We ran DFT (r2SCAN) on Pr₄O₄(AsO₄)Br (P4₂/m, #84) and found that its m* of holes parallel to the (001) plane is 3.3 m_0.

When Ba(PF6)2 (P1) is calculated with r2SCAN+rVV10, the hole effective mass at 7° from the c* axis is 20 m_0.

We ran r2SCAN+rVV10 on RbTl₄I₅ (Immm, #71) and found that its b-axis hole mass m_h,b is 0.41 m_0, its hole effective mass along the a axis is 0.66 m_0 and its hole effective mass along the c axis is 3.8 m_0.

We ran r2SCAN+rVV10 on C₄H₁₂GaNO (P2₁/c, #14) and found that its b-axis hole mass m_h,b is 49 m_0.

We ran r2SCAN+rVV10 on C₂H₂F₅N₃S (P2₁/c, #14) and found that its b-axis hole mass m_h,b is 6.7 m_0, its hole effective mass at 10 degrees from the direction perpendicular to the bc plane is 23 m_0 and its hole effective mass at 10° from the c axis is 49 m_0.

We ran r2SCAN+rVV10 on C8H17N3O5 (P21) and found that its hole effective mass along the c axis is 12 m_0 and its b-axis hole mass m_h,b is 31 m_0.

When SnSeS (Pmn2₁, #31) is calculated with r2SCAN+rVV10, the hole effective mass along the a axis is 0.33 m_0, the hole effective mass along the c axis is 3.0 m_0 and the b-axis hole mass m_h,b is 4.5 m_0.

When Sr₃V₅O₁₂ (I4₁/acd, #142) is calculated with r2SCAN+U, the m* of holes parallel to the (001) plane is 9.2 m_0 and the hole effective mass along the c axis is 12 m_0.

When LiBaFeF₆ (P312, #149) is calculated with r2SCAN+U, the m* of holes parallel to the (001) plane is 9.5 m_0 and the hole effective mass along the c axis is 9.6 m_0.

When Ac₂ScVO₆ (P2₁/c, #14) is calculated with r2SCAN+U, the hole effective mass at 4° from the c* axis is 12 m_0, the hole eff. mass (4° from a) is 17 m_0 and the b-axis hole mass m_h,b is 20 m_0.

We ran r2SCAN+rVV10 on C₁₅H₁₄BrMnN₂O₃S (P1̄, #2) and found that its hole effective mass m_h* at 11° from [010] is 24 m_0 and its hole effective mass at 11 degrees from the direction perpendicular to the bc plane is 41 m_0.

We ran r2SCAN+rVV10 on C₉H₄Br₃N (P2₁/c, #14) and found that its hole eff. mass (2° from a) is 5.7 m_0, its hole effective mass at 2° from the c* axis is 18 m_0 and its b-axis hole mass m_h,b is 20 m_0.

We ran r2SCAN+rVV10 on C₅H₆ClN₃O (Pnma, #62) and found that its hole effective mass along the a axis is 2.5 m_0 and its hole effective mass along the c axis is 19 m_0.

We ran DFT (r2SCAN) on Bi2O3 (Fdd2) and found that its hole effective mass along the a axis is 0.66 m_0, its b-axis hole mass m_h,b is 0.92 m_0 and its hole effective mass along the c axis is 3.9 m_0.

When Cu₂MnI₄ (P4̄2m, #111) is calculated with r2SCAN+U+rVV10, the m* of holes parallel to the (001) plane is 1.3 m_0 and the hole effective mass along the c axis is 2.2 m_0.

We ran DFT (r2SCAN) on ZnTeO₃ (P2₁/c, #14) and found that its hole eff. mass (10° from a) is 1.1 m_0, its hole effective mass at 10° from the c* axis is 2.3 m_0 and its b-axis hole mass m_h,b is 18 m_0.

When IrF₄ (P2₁/c, #14) is calculated with r2SCAN+rVV10, the b-axis hole mass m_h,b is 7.9 m_0 and the hole effective mass along the c axis is 10 m_0.

When AlPS₄ (I4̄, #82) is calculated with DFT (r2SCAN), the m* of holes parallel to the (001) plane is 1.5 m_0 and the hole effective mass along the c axis is 1.2 m_0.

We ran DFT (r2SCAN) on Ga₅P₃Se₃ (Pmm2, #25) and found that its hole effective mass along the a axis is 0.30 m_0 and its hole effective mass along the c axis is 1.8 m_0.

When Ba₂PtUS₆ (I4/m, #87) is calculated with r2SCAN+rVV10, the m* of holes parallel to the (001) plane is 15 m_0 and the hole effective mass along the c axis is 0.49 m_0.

When Ba₃GeO₅ (R3m, #160) is calculated with DFT (r2SCAN), the m* of holes parallel to the (001) plane is 4.8 m_0.

When C6H9Cl3N2O5Sn (P-1) is calculated with r2SCAN+rVV10, the hole effective mass along the a axis is 32 m_0.

When PbLa2Br8 (C2/m) is calculated with r2SCAN+rVV10, the hole effective mass at 16° from [101] is 0.67 m_0 and the b-axis hole mass m_h,b is 1.4 m_0.

We ran r2SCAN+rVV10 on RbSrCdBr5 (C2/c) and found that its hole effective mass at 16° from the c* axis is 2.0 m_0, its b-axis hole mass m_h,b is 4.7 m_0 and its hole eff. mass (16° from a) is 10 m_0.